Simulation summary

We ran r2SCAN+rVV10 on K2PrErSe4 (space group P2/m) (remark: 4f levels left out) and found that its energy above hull is 10 meV/atom and its density is 4.95 g/cm³.

When SrAsO3 (space group P1, #1) is calculated with r2SCAN meta-GGA, the energy above hull is 68 meV/atom, the cohesive energy is 4.90 eV/atom and the density is 4.16 g/cm³.

We ran r2SCAN meta-GGA on Sr3MgRe2N6 (space group P-3m1) and found that its energy above hull is 0.0 meV/atom, its cohesive energy is 5.13 eV/atom, its density is 5.94 g/cm³ and its formation energy with spin-orbit coupling is -0.875 eV/atom.

When C7H11CuI2N2 (space group C2/m) is calculated with r2SCAN+rVV10, the energy above hull is 127 meV/atom, the cohesive energy is 4.36 eV/atom, the density is 2.73 g/cm³ and the formation energy with spin-orbit coupling is -0.174 eV/atom.

When Ta2CuBa3O9 (space group C2/m, #12) is calculated with r2SCAN meta-GGA, the energy above hull is 0.0 meV/atom, the cohesive energy is 6.40 eV/atom, the density is 7.92 g/cm³ and the formation energy with spin-orbit coupling is -2.962 eV/atom.

We ran r2SCAN meta-GGA on Ca2Ag3TaO6 (space group C2/m) and found that its energy above hull is 0.0 meV/atom, its cohesive energy is 5.30 eV/atom, its density is 6.16 g/cm³ and its formation energy with spin-orbit coupling is -2.147 eV/atom.

When PuSc3Na3S8 (space group R-3m, #166) is calculated with r2SCAN meta-GGA, the energy above hull is 30 meV/atom, the cohesive energy is 4.76 eV/atom, the density is 3.54 g/cm³ and the formation energy with spin-orbit coupling is -1.958 eV/atom.

We ran r2SCAN meta-GGA on CuLi5S3 (space group C2/c, #15) and found that its energy above hull is 15 meV/atom, its cohesive energy is 3.57 eV/atom and its density is 2.41 g/cm³.

When Fe2RbSe3 (space group Cmcm, #63) is calculated with r2SCAN+rVV10, the energy above hull is 0.0 meV/atom, the cohesive energy is 3.92 eV/atom and the density is 4.64 g/cm³.

When Cm2SnI2 (space group P-3m1, #164) is calculated with r2SCAN+rVV10, the energy above hull is 5 meV/atom, the cohesive energy is 4.09 eV/atom, the density is 7.80 g/cm³, the net moment is 0.00 μB per formula unit and the formation energy with spin-orbit coupling is -1.125 eV/atom.

We ran r2SCAN+rVV10 on ScLiPo2 (space group P-3m1, #164) and found that its energy above hull is 0.0 meV/atom, its cohesive energy is 3.79 eV/atom, its density is 7.05 g/cm³ and its formation energy with spin-orbit coupling is -1.005 eV/atom.

When AgSbSe2 (space group C2/c) is calculated with r2SCAN meta-GGA, the energy above hull is 30 meV/atom, the cohesive energy is 2.83 eV/atom, the density is 6.49 g/cm³ and the formation energy with spin-orbit coupling is -0.205 eV/atom. As measured, AgSbSe2 (Fm-3m) has a formation enthalpy of -91 kJ/mol, or -0.236 eV/atom (298 K, EMF). As measured, AgSbSe2 (halite, Fm-3m) has a density of 6.6 g/cm³.

When RbNdSi(CN2)4 (space group I-4) is calculated with r2SCAN meta-GGA (remark: 4f levels left out), the energy above hull is 20 meV/atom and the density is 2.86 g/cm³.

When NaK2BP2 (space group C2/m, #12) is calculated with r2SCAN+rVV10, the energy above hull is 0.0 meV/atom, the cohesive energy is 3.26 eV/atom and the density is 1.81 g/cm³.

We ran r2SCAN+rVV10 on C20H12Br2N2 (space group P-1, #2) and found that its energy above hull is 293 meV/atom, its cohesive energy is 5.35 eV/atom and its density is 1.84 g/cm³.

When AuFr5PoO2 (space group P4/mmm, #123) is calculated with r2SCAN+rVV10, the energy above hull is 0.0 meV/atom, the density is 7.05 g/cm³ and the formation energy with spin-orbit coupling is -1.085 eV/atom.